Computed values

r²SCAN+rVV10 gives CuMnSe4SnZn in I-4 (temp. 300 K) a cutoff frequency for 50% of the phonon heat transport of 38 cm^-1 and a cutoff frequency for 90% of the phonon heat transport of 114 cm^-1.
GW (G0W0@r²SCAN) predicts that Si5C2F12 in P-43m has a theoretical VBM–CBM gap of 10.26 eV.
DFT-r2SCAN predicts that Ni4P4TiZr2 in Pm has a theoretical VBM–CBM gap of 0.00 eV.
DFT-r2SCAN gives Ag2B3Ir4 in Amm2 a bulk modulus B of 221 GPa.
r²SCAN with spin–orbit coupling gives electron transport in AlCuHg2Se4 in I-4 (remark: The undoped crystal's own electrons and holes change the coefficient by 10 μV/K or more up to 10¹⁸ per cm³ at 600 K and up to 10¹⁹ at 900 K, and the second set's often at heavier doping and lower temperature too. Those values hang on the gap, and on giving electrons and holes the same relaxation time. r2SCAN usually makes a gap too narrow. HSE06 gives these bands a gap of 0.82 eV) a Seebeck coefficient at room temperature and a carrier concentration of 1e+18 cm⁻³ of -119 μV K⁻¹ and a Seebeck coefficient at room temperature and a carrier concentration of 1e+19 cm⁻³ of -47 μV K⁻¹.
DFT-r2SCAN gives Al8Fe4Zr(100) in I4/mmm (ZrAl4 termination above Al and, on the other side, Al termination above Al and 4 Fe) an avg. surface energy γ_s of 1.76 J m⁻² and an azimuthally averaged mean surface stress (tensile > 0) of 1.7 N/m.
DFT-r2SCAN gives BaCa2Mg3 in P4/mmm a Bader partial charge averaged over Ba sites of 0.89 e, a Bader partial charge averaged over Ca sites of 1.19 e and a Bader partial charge averaged over Mg sites of -1.09 e.
r²SCAN+rVV10 predicts that ordered Mg0.5Hg0.5Te(110) in I-42d has a semilocal ionisation potential IP = E_vac − E_V of 5.59 eV and a surface semilocal EA of 4.33 eV.
DFT-r2SCAN gives BaIn3Ru in Pm-3m a bulk modulus B of 66 GPa.
r²SCAN+U gives Cu8Fe2O5(PO4)4 in C2 a ratio of bulk modulus to shear modulus of 2.00, a v_l of 6.35 km s⁻¹, a transverse sound velocity of 3.48 km s⁻¹, a mean acoustic wave velocity of 3.88 km s⁻¹, a Debye temperature T_D of 506 K and a minimum lattice contribution to the thermal conductivity of 1.4 W/m·K.
r²SCAN+rVV10 gives Br6ClSeTa3 in P3m1 a formation energy from the elements of -1.11 eV atom⁻¹.
r²SCAN+U gives Ni5SiO7 in C2/m an average surface energy of the equilibrium crystal shape of 0.78 J m⁻², a fractional area of the dominant set of symmetry-equivalent faces on the Wulff polyhedron of 63 % and an equilibrium morphology flatness of 2.93.
DFT-r2SCAN gives Si4Ti5 in Pnma (remark: metallic, and in good metals electrons carry most of the heat) a ratio of bulk modulus to shear modulus of 1.48, a v_l of 8.14 km s⁻¹, a transverse sound velocity of 4.86 km s⁻¹, a mean acoustic wave velocity of 5.37 km s⁻¹, a Debye temperature T_D of 648 K and a minimum lattice contribution to the thermal conductivity of 1.6 W/m·K.
DFT-HSE06 predicts that F5MoSn in C2/c has a theoretical VBM–CBM gap of 3.85 eV.
DFT (LDA) predicts that Heusler InNi2Zr has a formation energy from the elements of -0.46 eV atom⁻¹.
r²SCAN0 predicts that Be4Se5Zn in I-4m2 has a theoretical VBM–CBM gap of 4.44 eV.
DFT-r2SCAN predicts that CaGeLi2Se4 in I-42m has a formation energy from the elements of -1.24 eV atom⁻¹.
r²SCAN+rVV10 predicts that MoTe4V in P-6m2 (uniaxially strained by -4.5% along [1-100]) has a lowest q = 0 optical phonon frequency ν_opt (minus sign if imaginary) of 21.78 cm^-1.
DFT-HSE06 predicts that a random alloy of AgGa0.233Al0.767O2 in R-3m has a theoretical VBM–CBM gap of 2.64 eV.
HSE06 with spin–orbit coupling predicts that electron transport in BeMgS2 in Cm has a Seebeck coefficient at room temperature and a carrier concentration of 1e+18 cm⁻³ of -497 μV K⁻¹, a Seebeck coefficient at room temperature and a carrier concentration of 1e+19 cm⁻³ of -302 μV K⁻¹, a Seebeck coefficient at room temperature and a carrier concentration of 1e+20 cm⁻³ of -126 μV K⁻¹ and a Seebeck coefficient at room temperature and a carrier concentration of 1e+21 cm⁻³ of -30 μV K⁻¹.
DFT-r2SCAN predicts that AgIn5 in Cmmm has a NN In–In separation of 3.18 Å and an Ag–In nearest-neighbor distance of 3.19 Å.
DFT-r2SCAN predicts that Zr5Fe2 in C2/c has an elastic constant C46 of 1.7 GPa.
HSE06 with spin–orbit coupling predicts that the InxAl1−xAs (x = 0.8125)–AlSb heterointerface, (001) orientation, at the in-plane lattice constant of InAs has a barrier height for electrons going from In0.8125Al0.1875As to AlSb of 1.12 eV, a barrier height for holes going from In0.8125Al0.1875As to AlSb of -0.294 eV, a theoretical band gap E_g of In0.8125Al0.1875As of 0.589 eV and a theoretical band gap E_g of AlSb of 1.42 eV.
DFT-r2SCAN predicts that GaIn3P2Sb2 in Cm has a volumetric mass density of 5.199 g/cm^3, an average nearest-neighbor distance of 2.539 Å, a lattice parameter a of 14.36 Å, a cell length b of 4.326 Å, a cell length c of 7.515 Å and a conventional unit-cell parameter β of 99.95 deg.